First-principles data

Al₀.₆₂₅Ti₀.₃₇₅N (space group #186), random alloy / DFT (r2SCAN) / average Al–N nearest-neighbor distance 1.90 angstrom / average Ti–N nearest-neighbor distance 2.04 angstrom
IrSi₃Y (space group #107), holes / r2SCAN + SOC (remark: The undoped crystal's own electrons and holes change the coefficient by 10 μV/K or more up to 10²¹ per cm³ at 300 K, up to 10²¹ at 600 K and up to 10²¹ at 900 K, and the second set's often at heavier doping and lower temperature too. Those values hang on the overlap, and on giving electrons and holes the same relaxation time. HSE06 gives these bands no gap) / S (300 K, doping 1e+18 cm⁻³) 2 uV/K / S (300 K, doping 1e+19 cm⁻³) 2 uV/K / S (300 K, doping 1e+20 cm⁻³) 2 uV/K / S (300 K, doping 1e+21 cm⁻³) 2 uV/K
amorphous In₀.₀₅Ge₀.₀₉Sb₀.₂₃Se₀.₆₃ / r2SCAN+rVV10 (remark: a learned potential made the glass) / optical relative permittivity ε_opt 9.35 / static relative permittivity 20.3
Tm2Mn2O7 (space group Fd-3m), at 300 K / r2SCAN+U / 50% thermal conductivity accumulation frequency at 100 nm grain size 86 cm⁻¹ / 90% thermal conductivity accumulation frequency at 100 nm grain size 361 cm⁻¹
Br₄K (space group #2) / r2SCAN+rVV10 / electron band mass 0.79 m₀
CsBa2TaO5 (space group Immm), on the lattice of RbBa2TaO5 / DFT (PBEsol) / static dielectric constant 27
Ag₄BiSb₃Sr₂ (space group #115) / r2SCAN+rVV10 / bare intraband plasma frequency ħω_p 4.31 eV / lowest principal unscreened plasma frequency 1.28 eV / lowest-energy plasmon 11.71 eV / solar-weighted absorptance of an optically thick sample 49 % / energy width ΔE of the hyperbolic window 0.78 eV
BeCd₄Te₅(210) surface (space group #82), outermost layer Te, subsurface Cd₄BeTe₃, from the bulk band edges / hybrid DFT (HSE06) / surface electron affinity 3.8 eV
chalcopyrite CuGaSe₂ / HSE06 + SOC / relaxation-time-normalized electrical conductivity of the undoped crystal parallel to the a axis at 900 K 0.0015 ×10¹⁸ per Ω m s / conductivity-to-relaxation-time ratio (undoped, c direction, 900 K) 0.0015 ×10¹⁸ per Ω m s
BaBi₄Cl₂O₆ (space group #139) / r2SCAN+rVV10 / incompressibility 54 GPa
Co₃P₂Sr (space group #12) / DFT (r2SCAN) / Sr 4d partial density of states at the Fermi level per eV per Sr atom 0.17 / Co 3d partial density of states at the Fermi level per eV per Co atom 0.52 / P 3p partial density of states at the Fermi level per eV per P atom 0.15
CrCl2 (space group Pnnm) / r2SCAN+rVV10 / heat of formation -1.4 eV per atom; vs experiment: formation enthalpy = -395.4 kJ/mol (orthorhombic, 298 K)